[LDA] BeTe (F-43m), at 6 GPa: mean linear expansion coefficient α at 300 K = 4.579 ppm/K, average Grüneisen parameter at 300 K = 0.738, Cp (300 K) = 39.14 J/(mol K), standard entropy at 298.15 K = 49.28 J/(mol K); vs experiment: BeTe (zinc blende, F-43m) at ambient pressure: linear thermal expansion coefficient 7.66 10⁻⁶/K (300 K)
[PET-OMAD-S (machine-learned potential)] SrPd2P2 (I4/mmm): lowest optical-branch frequency at the BZ center (negative for an imaginary mode) = 88.46 cm^-1, mean linear expansion coefficient α at 300 K = 14.67 ppm/K, average Grüneisen parameter at 300 K = 2.198, Cp (300 K) = 119.70 J/(mol K), standard entropy at 298.15 K = 168.15 J/(mol K)